DFT results

Within r²SCAN, Hf3Zr3ZnSb2 (P-62m) is found to have an E_above_hull of 0.0 meV per atom, a cohesion energy of 5.34 eV/atom, a total DOS at the Fermi energy of 0.44 per eV per atom, an unenhanced Sommerfeld coefficient γ of 9.27 mJ/(mol K²), a ρ_calc of 9.62 g/cc and an energy of formation including the spin-orbit interaction of -0.591 eV/atom. Within r²SCAN, Ga5Ca2Ge (Cmcm, orthorhombic) is found to have an E_above_hull of 41 meV per atom, a cohesion energy of 3.24 eV/atom, a total DOS at the Fermi energy of 0.27 per eV per atom, an unenhanced Sommerfeld coefficient γ of 5.04 mJ/(mol K²) and a ρ_calc of 5.02 g/cc. AgBaSi3 (I4mm, tetragonal) was studied in r²SCAN, where its E_above_hull equals 111 meV per atom, its cohesion energy equals 3.98 eV/atom, its total DOS at the Fermi energy equals 0.23 per eV per atom, its unenhanced Sommerfeld coefficient γ equals 2.70 mJ/(mol K²) and its ρ_calc equals 5.20 g/cc. Within r²SCAN, YScZn (I4mm) is found to have an E_above_hull of 57 meV per atom, a cohesion energy of 3.43 eV/atom, a total DOS at the Fermi energy of 0.83 per eV per atom, an unenhanced Sommerfeld coefficient γ of 5.88 mJ/(mol K²) and a ρ_calc of 4.70 g/cc. Within r2SCAN+U, Cu2P3O9 (C2/m) is found to have an E_above_hull of 64 meV per atom, a total DOS at the Fermi energy of 0.29 per eV per atom, an unenhanced Sommerfeld coefficient γ of 9.5 mJ/(mol K²) and a ρ_calc of 3.57 g/cc. CuAsSe2 (Cm, monoclinic) was studied in r2SCAN+rVV10, where its E_above_hull equals 116 meV per atom, its cohesion energy equals 3.20 eV/atom, its total DOS at the Fermi energy equals 0.09 per eV per atom, its unenhanced Sommerfeld coefficient γ equals 0.88 mJ/(mol K²) and its ρ_calc equals 5.13 g/cc. Within r²SCAN, Al9Ni3Mg (C2/m, monoclinic) is found to have an E_above_hull of 54 meV per atom, a cohesion energy of 4.02 eV/atom, a total DOS at the Fermi energy of 0.26 per eV per atom, an unenhanced Sommerfeld coefficient γ of 7.9 mJ/(mol K²) and a ρ_calc of 3.90 g/cc. In2Se (C2/m) was studied in r2SCAN+rVV10, where its E_above_hull equals 55 meV per atom, its cohesion energy equals 3.05 eV/atom, its total DOS at the Fermi energy equals 0.28 per eV per atom, its unenhanced Sommerfeld coefficient γ equals 1.95 mJ/(mol K²) and its ρ_calc equals 6.38 g/cc. As measured, In2Se (phase not stated) has a density of 6.17 g/cm³. Within r²SCAN, Zn5Rh4Ni (P4/mmm, tetragonal) is found to have an E_above_hull of 4 meV per atom, a cohesion energy of 3.78 eV/atom, a total DOS at the Fermi energy of 0.41 per eV per atom, an unenhanced Sommerfeld coefficient γ of 9.7 mJ/(mol K²) and a ρ_calc of 10.21 g/cc. AgSrBaGe3 (Fmmm, orthorhombic) was studied in r²SCAN, where its E_above_hull equals 5 meV per atom, its cohesion energy equals 3.66 eV/atom, its total DOS at the Fermi energy equals 0.14 per eV per atom, its unenhanced Sommerfeld coefficient γ equals 1.98 mJ/(mol K²) and its ρ_calc equals 5.69 g/cc. RuCr4 (I4/m, tetragonal) was studied in r²SCAN, where its E_above_hull equals 81 meV per atom, its cohesion energy equals 3.97 eV/atom, its total DOS at the Fermi energy equals 0.54 per eV per atom, its unenhanced Sommerfeld coefficient γ equals 6.40 mJ/(mol K²) and its ρ_calc equals 7.89 g/cc. ZnMg2Ca2 (Cmc2_1, orthorhombic) was studied in r²SCAN, where its E_above_hull equals 53 meV per atom, its cohesion energy equals 1.94 eV/atom, its total DOS at the Fermi energy equals 0.58 per eV per atom, its unenhanced Sommerfeld coefficient γ equals 6.80 mJ/(mol K²) and its ρ_calc equals 2.40 g/cc. Within r²SCAN, ScVAu4 (P4/mmm) is found to have an E_above_hull of 2 meV per atom, a cohesion energy of 4.25 eV/atom, a total DOS at the Fermi energy of 0.23 per eV per atom, an unenhanced Sommerfeld coefficient γ of 3.30 mJ/(mol K²), a ρ_calc of 13.99 g/cc and an energy of formation including the spin-orbit interaction of -0.541 eV/atom. Sn2Co2La2C (C2/m, monoclinic) was studied in r²SCAN, where its E_above_hull equals 49 meV per atom, its cohesion energy equals 4.97 eV/atom, its total DOS at the Fermi energy equals 0.57 per eV per atom, its unenhanced Sommerfeld coefficient γ equals 9.45 mJ/(mol K²), its ρ_calc equals 7.39 g/cc and its energy of formation including the spin-orbit interaction equals -0.478 eV/atom. Within r²SCAN, RuPuSi (Pnma, orthorhombic) is found to have an E_above_hull of 0.0 meV per atom, a cohesion energy of 5.45 eV/atom, a total DOS at the Fermi energy of 0.64 per eV per atom, an unenhanced Sommerfeld coefficient γ of 4.50 mJ/(mol K²), a ρ_calc of 11.62 g/cc and an energy of formation including the spin-orbit interaction of -0.743 eV/atom. Ni8Fe2Si (C2/m, monoclinic) was studied in r²SCAN, where its E_above_hull equals 66 meV per atom, its cohesion energy equals 4.83 eV/atom, its total DOS at the Fermi energy equals 0.69 per eV per atom, its unenhanced Sommerfeld coefficient γ equals 17.8 mJ/(mol K²) and its ρ_calc equals 8.56 g/cc.